TiNb2S4Se2 [P-3m1] by PBE+D3(BJ) → unit cell volume 171.0 Å³, number of formula units Z 1
Eu<sub>2</sub>Zn<sub>2</sub>Sb<sub>2</sub>O [P-4m2] by PBE → unit-cell volume (7 atoms) 162.3 Å³
rock-salt VC [Fm-3m] by PBEsol → unit cell volume 70.38 Å³, number of formula units Z 4
SnSeTe [P3m1] by rVV10 → unit cell volume (Z = 1) 87.81 Å³
RhVO<sub>4</sub> [P2/c] by r²SCAN → unit cell volume (Z = 2) 118.4 Å³
LuCuAl [Imma] by r²SCAN → conventional cell volume 208.3 Å³, number of atoms in the cell 12
SnSi<sub>2</sub>Ge<sub>3</sub> [Cc] by PET-MAD-S 1.6 (machine-learned potential) → unit cell volume 565.2 Å³, number of formula units Z 4, volume per atom 23.55 Å³
PdZr<sub>2</sub>S<sub>4</sub> [Fd-3m] by r²SCAN → unit cell volume (Z = 8) 1172 Å³
Sr<sub>2</sub>ZnSn<sub>3</sub> [P6<sub>3</sub>/mmc] by r²SCAN → unit-cell volume 365.4 Å³, number of formula units Z 2
Cs<sub>3</sub>Sb [P6<sub>3</sub>/mmc] by PBE → cell volume 446.1 Å³, number of atoms in the cell 8, volume per atom 55.76 Å³
MgPtF<sub>6</sub> [R-3] by r²SCAN → cell volume V (hexagonal axes, 24 atoms) 294.2 Å³, volume per atom 12.26 Å³
(C<sub>4</sub>H<sub>10</sub>O<sub>2</sub>N)Cl·H<sub>2</sub>O [P1] by r2SCAN+rVV10 → unit-cell volume (21 atoms) 181.7 Å³